Calculated properties

| Formula | Space group | System | Theory | Shear modulus [GPa] | Young's modulus [GPa] |
|---|---|---|---|---|---|
| PdUO4 | I4/mmm | - | r2SCAN+rVV10 | 64 | 169 |
| Al3MoO6 | R3 | - | r2SCAN+U | 123 | 314 |
| TiNiP | P6_3/mmc | ISPIN = 1 | r²SCAN | 84 | 219 |
| ErRuSn | P-62m | - | GGA-PBE | 21.1 | 59 |